## NbRuIrPt (Pmmm), 99Ru Mössbauer spectroscopy
r²SCAN results
δIS (Ru, rel. to Ru metal): -0.18 mm/s
electric quadrupole interaction parameter eQV_zz for ruthenium: -0.18 mm/s
EFG Vzz (Ru): -2.31 ×10²¹ V/m²
(Vxx − Vyy)/Vzz at the Ru site: 0.83